r²SCAN run on YBS3 (space group P21/c) finished: Cv(50 K) = 22.0 J/(mol K), Cv(100 K) = 54.5 J/(mol K), Cv(200 K) = 87.0 J/(mol K), Cv(298 K) = 101.0 J/(mol K), Cv(600 K) = 117.0 J/(mol K), Cv(1000 K) = 121.5 J/(mol K)
r²SCAN run on Sc12MgNi6 (space group Im-3) finished: energy above the convex hull = 50 meV per atom, E_coh per atom = 4.38 eV atom⁻¹, DOS(EF) = 1.23 per eV per atom, Sommerfeld parameter γ from the bare DOS at EF = 55.3 mJ/(mol K²), density = 4.08 g/cm3
r²SCAN run on Cd2OSe (space group Pnma) finished: energy above the convex hull = 115 meV per atom, E_coh per atom = 2.77 eV atom⁻¹, DOS(EF) = 0.006 per eV per atom, Sommerfeld parameter γ from the bare DOS at EF = 0.056 mJ/(mol K²), density = 6.53 g/cm3
PBEsol+DMFT run on Ta3WRu2 (space group P4/mmm) finished: Sommerfeld coefficient = 10.068 mJ/(mol K²)
r²SCAN run on Li2C2O4 (space group P21/c) finished: S_vib(50 K) = 7.2 J/(mol K), S_vib(100 K) = 30.4 J/(mol K), S_vib(200 K) = 80.0 J/(mol K), S_vib(298 K) = 123.2 J/(mol K), S_vib(600 K) = 224.0 J/(mol K), S_vib(1000 K) = 312.8 J/(mol K)
GGA-PBEsol run on A15 Nb3Pt (space group Pm-3n) finished: frequency of the lowest Γ-point optical mode (negative values denote imaginary frequencies) = 67.67 cm-1, orientation-averaged linear thermal expansion coefficient αL(300 K) = 6.492 ppm/K, thermodynamic Grüneisen parameter γth at 300 K = 1.808, CP(T = 300 K) = 99.36 J/(mol K), entropy at 298.15 K = 144.20 J/(mol K)
PBEsol+DMFT run on Mg4Co3IrSn4 (space group I-42m) finished: Sommerfeld coefficient = 29.81 mJ/(mol K²)
r²SCAN run on La2Pt15Ag2 (space group R-3m) finished: energy above the convex hull = 24 meV per atom, E_coh per atom = 5.72 eV atom⁻¹, DOS(EF) = 0.69 per eV per atom, Sommerfeld parameter γ from the bare DOS at EF = 31.0 mJ/(mol K²), density = 16.93 g/cm3, ΔHf (incl. SOC) = -0.497 eV atom⁻¹
r²SCAN run on Mg2Pt5ZnB2 (space group P4/mbm) finished: energy above the convex hull = 32 meV per atom, E_coh per atom = 5.17 eV atom⁻¹, DOS(EF) = 0.31 per eV per atom, Sommerfeld parameter γ from the bare DOS at EF = 7.3 mJ/(mol K²), density = 13.63 g/cm3, ΔHf (incl. SOC) = -0.572 eV atom⁻¹
r²SCAN, harmonic run on TiGe (space group Pnma) finished: ratio of upper to lower edge energy of the lowest-energy phonon gap with the r2SCAN meta-GGA (taken as 1 if gapless) = 1, r2SCAN ZPE = 39.0 meV per atom, vib. entropy (298 K, r2SCAN) = 54.8 J/(mol K)
r²SCAN run on BaVTeO6 (space group P-31c) finished: Cv(50 K) = 34.2 J/(mol K), Cv(100 K) = 72.0 J/(mol K), Cv(200 K) = 132.3 J/(mol K), Cv(298 K) = 168.3 J/(mol K), Cv(600 K) = 207.0 J/(mol K), Cv(1000 K) = 217.8 J/(mol K)
PBEsol+DMFT run on Ti6SiAs (space group Pm-3) finished: Sommerfeld coefficient = 34.064 mJ/(mol K²)
PBEsol+DMFT run on V2WFe2 (space group R-3m) finished: Sommerfeld coefficient = 60.85 mJ/(mol K²)
PBEsol+DMFT run on Nb2W3Al (space group R-3m) finished: Sommerfeld coefficient = 8.058 mJ/(mol K²)
PBEsol+DMFT run on AuPd (space group Pmma), lattice fixed to that of AuAg finished: Sommerfeld coefficient = 1.616 mJ/(mol K²)
r²SCAN run on Cu3Zn4Al (space group C2/m) finished: energy above the convex hull = 37 meV per atom, E_coh per atom = 2.75 eV atom⁻¹, DOS(EF) = 0.18 per eV per atom, Sommerfeld parameter γ from the bare DOS at EF = 3.44 mJ/(mol K²), density = 7.70 g/cm3
r²SCAN run on YTi2Pd9 (space group P4/mmm) finished: energy above the convex hull = 0.0 meV per atom, E_coh per atom = 4.94 eV atom⁻¹, DOS(EF) = 0.14 per eV per atom, Sommerfeld parameter γ from the bare DOS at EF = 4.1 mJ/(mol K²), density = 10.18 g/cm3
r²SCAN run on PdPtAg4 (space group Pmmm) finished: energy above the convex hull = 35 meV per atom, E_coh per atom = 3.59 eV atom⁻¹, DOS(EF) = 0.27 per eV per atom, Sommerfeld parameter γ from the bare DOS at EF = 3.84 mJ/(mol K²), density = 12.35 g/cm3, ΔHf (incl. SOC) = -0.032 eV atom⁻¹
r²SCAN run on ZrTiIr (space group Pnma) finished: energy above the convex hull = 24 meV per atom, E_coh per atom = 6.65 eV atom⁻¹, DOS(EF) = 0.75 per eV per atom, Sommerfeld parameter γ from the bare DOS at EF = 5.28 mJ/(mol K²), density = 9.98 g/cm3, ΔHf (incl. SOC) = -0.819 eV atom⁻¹
PBEsol+DMFT run on Pd4ZnAg2 (space group Immm) finished: Sommerfeld coefficient = 6.699 mJ/(mol K²)
self-consistent phonons (a learned potential corrected by r²SCAN+rVV10, on DFT's structure as the potential relaxed it when warm) run on Pd4Cu2AgH3 (space group I4mm), temperature: 300 finished: vibrational entropy at 300 K from SCPH with an r2SCAN-corrected machine-learning potential = 275 J/(mol K), minimum T with no imaginary phonon modes (SCPH + r²SCAN-corrected MLIP) = 0.0 K, degree of anharmonicity σ at 300 K from SCPH with a machine-learned potential corrected to r2SCAN, neglecting zero-point vibrations = 0.34
r²SCAN run on Y12Co6Al (space group Im-3) finished: energy above the convex hull = 19 meV per atom, E_coh per atom = 4.40 eV atom⁻¹, DOS(EF) = 0.74 per eV per atom, Sommerfeld parameter γ from the bare DOS at EF = 32.9 mJ/(mol K²), density = 5.25 g/cm3
r²SCAN run on IrCu2Zn (space group P4/mmm) finished: energy above the convex hull = 16 meV per atom, E_coh per atom = 4.20 eV atom⁻¹, DOS(EF) = 0.47 per eV per atom, Sommerfeld parameter γ from the bare DOS at EF = 4.40 mJ/(mol K²), density = 12.67 g/cm3, ΔHf (incl. SOC) = -0.099 eV atom⁻¹
r²SCAN run on Y2NiIn2Sn4 (space group Cmmm) finished: energy above the convex hull = 18 meV per atom, E_coh per atom = 3.90 eV atom⁻¹, DOS(EF) = 0.42 per eV per atom, Sommerfeld parameter γ from the bare DOS at EF = 8.91 mJ/(mol K²), density = 7.20 g/cm3, ΔHf (incl. SOC) = -0.483 eV atom⁻¹
r²SCAN run on Y4MgAu5 (space group P4/mmm) finished: energy above the convex hull = 54 meV per atom, E_coh per atom = 4.38 eV atom⁻¹, DOS(EF) = 0.51 per eV per atom, Sommerfeld parameter γ from the bare DOS at EF = 12.0 mJ/(mol K²), density = 10.29 g/cm3, ΔHf (incl. SOC) = -0.870 eV atom⁻¹
r²SCAN run on La2HfO5 (space group Pnma) finished: S_vib(50 K) = 14.4 J/(mol K), S_vib(100 K) = 52.0 J/(mol K), S_vib(200 K) = 127.2 J/(mol K), S_vib(298 K) = 188.0 J/(mol K), S_vib(600 K) = 312.0 J/(mol K), S_vib(1000 K) = 410.4 J/(mol K)
r²SCAN run on Nb3VB7 (space group Cmcm) finished: energy above the convex hull = 31 meV per atom, E_coh per atom = 6.88 eV atom⁻¹, DOS(EF) = 0.24 per eV per atom, Sommerfeld parameter γ from the bare DOS at EF = 6.3 mJ/(mol K²), density = 6.56 g/cm3
r²SCAN run on U3O8(OH)2 (space group P-1) finished: S_vib(50 K) = 32 J/(mol K), S_vib(100 K) = 96 J/(mol K), S_vib(200 K) = 219 J/(mol K), S_vib(298 K) = 320 J/(mol K), S_vib(600 K) = 531 J/(mol K), S_vib(1000 K) = 705 J/(mol K)
PBEsol+DMFT run on Co3Ni3GeSi5 (space group Pmm2) finished: Sommerfeld coefficient = 32.44 mJ/(mol K²)
r²SCAN run on Sc2MgZr (space group P4/mmm) finished: energy above the convex hull = 0.0 meV per atom, E_coh per atom = 3.90 eV atom⁻¹, DOS(EF) = 0.96 per eV per atom, Sommerfeld parameter γ from the bare DOS at EF = 9.00 mJ/(mol K²), density = 3.58 g/cm3
r²SCAN run on Ca2IrAl3 (space group R-3m) finished: energy above the convex hull = 94 meV per atom, E_coh per atom = 4.23 eV atom⁻¹, DOS(EF) = 0.45 per eV per atom, Sommerfeld parameter γ from the bare DOS at EF = 6.42 mJ/(mol K²), density = 5.05 g/cm3, ΔHf (incl. SOC) = -0.549 eV atom⁻¹
r²SCAN+U run on Na4NiIn3O8 (space group R-3m) finished: energy above the convex hull = 48 meV per atom, DOS(EF) = 0.18 per eV per atom, Sommerfeld parameter γ from the bare DOS at EF = 6.9 mJ/(mol K²), density = 5.47 g/cm3